Computed values

Sn3Ge2Si7 in P3m1, biaxial ε_∥ = +1%, (11-20) plane
functional: MACE-MPA-0 (machine-learned potential)
V/N: 25 Å3/atom

AlMg2Ge in P2_1/m
functional: r²SCAN
electric field gradient (EFG) V_zz at aluminum nuclei: -1.30 ×10²¹ V/m²
asymmetry parameter of the electric field gradient at Al: 0.54
Al NQCC (absolute value): 4.62 MHz
highest NQR transition frequency for Al: 1.32 MHz
electric field gradient (EFG) V_zz at germanium nuclei: -2.69 ×10²¹ V/m²
asymmetry parameter of the electric field gradient at Ge: 0.34

SnAgHo in P6_3mc, holes
functional: HSE06
300 K Seebeck coefficient when doped to 1e+18 carriers per cubic centimeter: -10 uV/K
300 K Seebeck coefficient when doped to 1e+19 carriers per cubic centimeter: -10 uV/K
300 K Seebeck coefficient when doped to 1e+20 carriers per cubic centimeter: -10 uV/K
300 K Seebeck coefficient when doped to 1e+21 carriers per cubic centimeter: 6 uV/K

Ga3Zr5, (101)-oriented film, with a thickness of about 7 Å
functional: HSE06
electronic DOS in a window of about ±0.2 eV centered on the Fermi energy: 0.845 states/eV per atom

GaIn6P7 in R3m
functional: r²SCAN
softest optical mode frequency at q = 0 (negative if unstable): 32.37 cm⁻¹
isotropic average of the lattice thermal conductivity tensor at 300 K: 37.12 W/m·K
κ_L perpendicular to c at 300 K: 38.54 W/m·K
lattice thermal conductivity in the c direction at 300 K: 34.28 W/m·K
Tr(κ_L)/3 at 300 K with zero isotopic mass variance: 37.48 W/m·K

Ga3NAs2 in I-4m2, +1.6% biaxial strain in the (001) plane
functional: r²SCAN
theoretical E_g: 0.0 eV

V in Im-3m, Ni substituting for V, 1 in 32
functional: r²SCAN
energy of substitution: -0.5 eV

Zn2Sn2Ge2P2BiAs in P1, superlattice, 1/1 stacking
functional: PET-MAD-S 1.6 (machine-learned potential)
B_0: 53 GPa

a-Hf31.1La2.7O66.2
functional: r2SCAN+rVV10
remark: a learned potential made the glass; this method failed its lab check; its conductivities tend to be low
harmonic Allen-Feldman heat conductivity at 300 K: 0.854 W/m·K
α(300 K): 0.336 mm²/s

Bi2Ca2Se5 in P-3m1, Bi_Se center, Wyckoff 2d, x = 1/3, y = 2/3, z = 0.41
functional: r2SCAN+rVV10 with HSE06 band edges
remark: further charges may be stable
zero-phonon transition energy for electron capture by the q = 0 defect: 1.19 eV
structural relaxation energy after a defect of charge 0 captures an electron: 0.19 eV
average phonon energy ⟨ħω⟩ for electron trapping at a defect of charge 0: 18 meV
S (Huang–Rhys, lower bound) for e⁻ capture at q = 0: 10.9
classical energy barrier to non-radiative electron capture by the defect in charge state 0: 1.27 eV
PL peak position for radiative electron capture by the 0 charge state: 0.99 eV

SnK4Sb2F14 in P-1
functional: r²SCAN
number of 3p electrons per potassium atom in filled states: 6.0
barycentre of the filled part of the K 3p band referenced to the valence band edge E_v: -10.72 eV
number of 5s electrons per tin atom in filled states: 0.5
barycentre of the filled part of the Sn 5s band referenced to the valence band edge E_v: -6.79 eV
number of 5p electrons per tin atom in filled states: 0.7
barycentre of the filled part of the Sn 5p band referenced to the valence band edge E_v: -4.51 eV

Mg2CdS3 in Fdd2
functional: r2SCAN, of the electrons alone, at long wavelengths
n_max − n_min: 0.003
refraction index: 2.061

IrRuNiV in Pmmm
functional: r²SCAN
plasma energy ħω_p: 5.37 eV
Fermi velocity v_F (rms): 5.21 ×10⁵ m/s
λ × ρ_0: 9.65 ×10⁻¹⁶ Ω m²
smallest principal plasma frequency: 4.72 eV
maximum plasma frequency: 5.94 eV
figure of merit ρλ along the optimal transport axis: 7.93 ×10⁻¹⁶ Ω m²

Ca2SiSe4 in P2_1/m
functional: r2SCAN+rVV10
conduction-band effective mass at 3° from the c axis: 0.34 mₑ
electron effective mass at 3° from the normal to the bc plane: 0.93 mₑ
effective mass of electrons along the crystallographic b axis: 1.0 mₑ

YNi4ZnAl2 in R-3m
functional: r²SCAN
number of 3p electrons per aluminum atom in filled states: 2.6
Al 3p-band center vs. E_F (occupied states): -3.38 eV

ZnTe in P63mc
functional: r2SCAN + spin-orbit coupling
VB spin splitting: 0.00 meV
conduction band spin-splitting energy: 0.00 meV

Mn4Nb9Ge in I4/mcm
functional: r²SCAN
number of 4p electrons per germanium atom in filled states: 2.9
Ge 4p-band center vs. E_F (occupied states): -3.81 eV

Na7O2I3 in Cmmm
functional: r2SCAN+rVV10
electron effective mass parallel to the layers: 0.32 mₑ
electron effective mass for density of states calculations: 0.33 mₑ
effective DOS N_c (T = 300 K): 4.9e+18 cm^-3
energy difference between the first and second conduction bands: 1.09 eV
hole effective mass m_h*: 6.1 mₑ
m_h* (∥ layers): 4.2 mₑ

CaKF3 in Pm-3m
functional: r²SCAN
B_0: 55 GPa

Rb3CaMg2Br9 in P-3m1
functional: HSE06
theoretical E_g: 4.8 eV

Imma MgB7(010) on C2/m BiSe2(100)
functional: r2SCAN+rVV10
work of interfacial separation: 2.51 J/m2
shortest nearest-neighbour distance across the interface: 2.09 angstrom
interface dipole: -1.84 eV

Ta3NaCs2O9 in P-3m1
functional: MACE-MPA-0 (machine-learned potential)
softest optical mode frequency at q = 0 (negative if unstable): -189.0 cm⁻¹

SbO5As in P2_12_12_1
functional: r²SCAN
stiffness matrix element C11: 157 GPa
stiffness matrix element C12: 40.9 GPa
stiffness matrix element C13: 50.7 GPa
stiffness matrix element C22: 76.4 GPa
stiffness matrix element C23: 53.3 GPa
stiffness matrix element C33: 105 GPa

NbO2I in Pnma
functional: r2SCAN + spin-orbit coupling
remark: The undoped crystal's own electrons and holes change the coefficient by 10 μV/K or more up to 10¹⁸ per cm³ at 900 K, and the second set's often at heavier doping and lower temperature too. Those values hang on the gap, and on giving electrons and holes the same relaxation time. r2SCAN usually makes a gap too narrow. HSE06 gives these bands a gap of 1.67 eV
Seebeck coefficient α at 600 K without doping: -69 uV/K
Seebeck coefficient α at 900 K without doping: -33 uV/K

In2Cu2Pd5 in P4_2/mnm, spin-orbit: if heavy
functional: phonons alone in r2SCAN, at 300 K
intrinsic (phonon-limited) resistivity ρ_e-ph at T = 300 K (r²SCAN plus SOC correction, if any): 6.44 micro-ohm cm
electronic mean free path ℓ at T = 300 K from r²SCAN, with any spin–orbit coupling correction included: 21.2 nm

Cu2Rh3Sr in P6/mmm
functional: r²SCAN
lightness (L*): 86
CIE 1976 a* coordinate: -1
yellowness (b*): 5
CIE 1976 a,b chroma: 5

C16H17F3N2O2 in P-1
functional: r2SCAN+rVV10
electron effective mass for density of states calculations: 11 mₑ
effective DOS N_c (T = 300 K): 9.1e+20 cm^-3
energy difference between the first and second conduction bands: 0.00 eV
valence-band density-of-states effective mass: 14 mₑ
valence-band effective DOS at 300 K: 1.3e+21 cm^-3
energy spacing of the two uppermost valence bands: 0.06 eV

Y2GeTe4 in C2/m, temp. 300 K
functional: r2SCAN+rVV10
intragrain lattice thermal conductivity along a for a grain size of 100 nm: 0.65 W/m·K
lattice thermal conductivity along the b axis within a single 100 nm grain: 0.84 W/m·K
grain-interior phonon thermal conductivity parallel to c at 100 nm grain size: 0.61 W/m·K

Ir5VTi4 in Pmmm
functional: r²SCAN
number of 3d electrons per titanium atom in filled states: 2.8
Ti 3d-band center vs. E_F (occupied states): -2.90 eV
number of 3d electrons per vanadium atom in filled states: 3.8
V 3d-band center vs. E_F (occupied states): -2.58 eV
number of 5d electrons per iridium atom in filled states: 7.9
Ir 5d-band center vs. E_F (occupied states): -3.73 eV

InAl3B4O12 in R32, holes
functional: r2SCAN + spin-orbit coupling
remark: The holes are so heavy that they may hop rather than move in bands, which the calculation assumes
600 K Seebeck coefficient when doped to 1e+18 carriers per cubic centimeter: 839 uV/K
600 K Seebeck coefficient when doped to 1e+19 carriers per cubic centimeter: 640 uV/K
600 K Seebeck coefficient when doped to 1e+20 carriers per cubic centimeter: 442 uV/K
600 K Seebeck coefficient when doped to 1e+21 carriers per cubic centimeter: 240 uV/K

AlRuVTi in F-43m
functional: r²SCAN
imaginary part of the interband dielectric function at 0.5 eV: 23
imaginary part of the interband dielectric function at 0.75 eV: 9.3
imaginary part of the interband dielectric function at 1 eV: 9.3
imaginary part of the interband dielectric function at 1.25 eV: 9.7
imaginary part of the interband dielectric function at 1.5 eV: 15
imaginary part of the interband dielectric function at 2 eV: 19

amorphous Al0.5Pr0.5O1.29N0.14 on 4H-SiC
functional: r2SCAN with hybrid band edges
remark: a learned potential made the glass; 4f levels left out
E_v(4H-SiC) - E_v(Al0.5Pr0.5O1.29N0.14): 1.218 eV